DFT results

We ran DFT (r2SCAN) on Ca2Cu4Ni3 (space group Fmmm) and found that its D(E_F) is 0.45 per eV per atom.